Calculated properties

Calculations on TiV$_5$Mo$_4$ (#123) with r2SCAN yield an imaginary part of the dielectric constant due to interband transitions at 0.5 eV of 127, an imaginary part of the dielectric constant due to interband transitions at 0.75 eV of 74, an imaginary part of the dielectric constant due to interband transitions at 1 eV of 51, an imaginary part of the dielectric constant due to interband transitions at 1.25 eV of 32, an imaginary part of the dielectric constant due to interband transitions at 1.5 eV of 27 and an imaginary part of the dielectric constant due to interband transitions at 2 eV of 26. With r2SCAN, we obtain for Hf$_2$Ga$_2$Al$_3$ (#12) an imaginary part of the dielectric constant due to interband transitions at 0.5 eV of 33, an imaginary part of the dielectric constant due to interband transitions at 0.75 eV of 29, an imaginary part of the dielectric constant due to interband transitions at 1 eV of 28, an imaginary part of the dielectric constant due to interband transitions at 1.25 eV of 31, an imaginary part of the dielectric constant due to interband transitions at 1.5 eV of 30 and an imaginary part of the dielectric constant due to interband transitions at 2 eV of 21. Calculations on Y6P3SeS2 (C2/m) with r2SCAN yield an imaginary part of the dielectric constant due to interband transitions at 0.5 eV of 2.9, an imaginary part of the dielectric constant due to interband transitions at 0.75 eV of 4.3, an imaginary part of the dielectric constant due to interband transitions at 1 eV of 4.6, an imaginary part of the dielectric constant due to interband transitions at 1.25 eV of 2.1, an imaginary part of the dielectric constant due to interband transitions at 1.5 eV of 1.2 and an imaginary part of the dielectric constant due to interband transitions at 2 eV of 0.70. Calculations on Ta$_2$IrSi$_2$ (#12) with r2SCAN yield an imaginary part of the dielectric constant due to interband transitions at 0.5 eV of 51, an imaginary part of the dielectric constant due to interband transitions at 0.75 eV of 41, an imaginary part of the dielectric constant due to interband transitions at 1 eV of 36, an imaginary part of the dielectric constant due to interband transitions at 1.25 eV of 33, an imaginary part of the dielectric constant due to interband transitions at 1.5 eV of 28 and an imaginary part of the dielectric constant due to interband transitions at 2 eV of 23. With r2SCAN, we obtain for Zr$_6$NbZn$_5$ (#71) an imaginary part of the dielectric constant due to interband transitions at 0.5 eV of 56, an imaginary part of the dielectric constant due to interband transitions at 0.75 eV of 29, an imaginary part of the dielectric constant due to interband transitions at 1 eV of 31, an imaginary part of the dielectric constant due to interband transitions at 1.25 eV of 30, an imaginary part of the dielectric constant due to interband transitions at 1.5 eV of 27 and an imaginary part of the dielectric constant due to interband transitions at 2 eV of 24. Calculations on BaPt (#63) with r2SCAN yield an imaginary part of the dielectric constant due to interband transitions at 0.5 eV of 19, an imaginary part of the dielectric constant due to interband transitions at 0.75 eV of 13, an imaginary part of the dielectric constant due to interband transitions at 1 eV of 13, an imaginary part of the dielectric constant due to interband transitions at 1.25 eV of 15, an imaginary part of the dielectric constant due to interband transitions at 1.5 eV of 18 and an imaginary part of the dielectric constant due to interband transitions at 2 eV of 13. With r2SCAN, we obtain for Ti4Sn2CN (P-3m1) an imaginary part of the dielectric constant due to interband transitions at 0.5 eV of 56, an imaginary part of the dielectric constant due to interband transitions at 0.75 eV of 40, an imaginary part of the dielectric constant due to interband transitions at 1 eV of 23, an imaginary part of the dielectric constant due to interband transitions at 1.25 eV of 19, an imaginary part of the dielectric constant due to interband transitions at 1.5 eV of 19 and an imaginary part of the dielectric constant due to interband transitions at 2 eV of 19. With r2SCAN, we obtain for ZrPd5In4 (P4/mmm) an imaginary part of the dielectric constant due to interband transitions at 3 eV of 10 and an imaginary part of the dielectric constant due to interband transitions at 5 eV of 9.8. With r2SCAN, we obtain for Ag$_9$Zn$_2$Sn (#123) an imaginary part of the dielectric constant due to interband transitions at 3 eV of 5.4 and an imaginary part of the dielectric constant due to interband transitions at 5 eV of 4.1. Calculations on ordered ScIn$_{0.2}$Al$_{0.8}$ (#123) with r2SCAN yield an imaginary part of the dielectric constant due to interband transitions at 3 eV of 13 and an imaginary part of the dielectric constant due to interband transitions at 5 eV of 6.5. With r2SCAN, we obtain for RhBiSb (P21/c) an imaginary part of the dielectric constant due to interband transitions at 0.5 eV of 16, an imaginary part of the dielectric constant due to interband transitions at 0.75 eV of 30, an imaginary part of the dielectric constant due to interband transitions at 1 eV of 30, an imaginary part of the dielectric constant due to interband transitions at 1.25 eV of 28, an imaginary part of the dielectric constant due to interband transitions at 1.5 eV of 24 and an imaginary part of the dielectric constant due to interband transitions at 2 eV of 26. With r2SCAN, we obtain for Ni$_3$Zn$_2$Al (#164) an imaginary part of the dielectric constant due to interband transitions at 3 eV of 5.2 and an imaginary part of the dielectric constant due to interband transitions at 5 eV of 7.1.